r2SCAN+SOC predicts that AlGaO3 (Pna21) has a VB spin splitting of 4 meV and a SOC-induced conduction-band spin splitting of 0.00 meV.

DFT-r2SCAN predicts that FeSc2 (C2/m) has a largest sphere-integrated spin magnetic moment of 2.25 Bohr magnetons.

r2SCAN+D4 gives Ge2TeS (Pmc21) a ρ of 5.03 g/cc and an energy relative to competing phases of 73 meV/atom.

DFT-HSE06 gives Ag2CdMg2Se4 (R-3m) a theoretical min. direct gap of 1.49 eV.